DFT results

LaBiFe2O6 in No. 146 / HSE06 hybrid DFT / magnetic moment per formula unit: 0.00 μB
Ni4Au in C2/m / BLYP (remark: another spin order may be lower) / magnetic moment per formula unit: 2.15 μB
BiRuIrTeSeS in No. 4 / optB86b-vdW / magnetic moment per formula unit: 0.00 μB
MnSeO4 in No. 63 / r2SCAN+U / magnetic moment per formula unit: 0.00 μB
MgSiO3 in No. 2 / PBE0 / magnetic moment per formula unit: 0.00 μB
Nb2Sn in No. 136 / r2SCAN meta-GGA / magnetic moment per formula unit: 0.00 μB
MnCoPdNi in No. 47 / r2SCAN meta-GGA (remark: another spin order may be lower) / magnetic moment per formula unit: 6.58 μB
BaGe7N10 in No. 7 / HSE06 hybrid DFT / magnetic moment per formula unit: 0.00 μB
NaTl2CuS2 in P-4m2 / r2SCAN meta-GGA / magnetic moment per formula unit: 0.00 μB
Fe2Pd6CuAg in No. 8 / DFT-LDA (remark: another spin order may be lower) / magnetic moment per formula unit: 7.33 μB
LiMgCd3InO6 in No. 15 / r2SCAN meta-GGA / magnetic moment per formula unit: 0.00 μB
Ca2MnSbO6 in No. 12 / PBEsol+SOC (remark: not the ground state) / magnetic moment per formula unit: 4.00 μB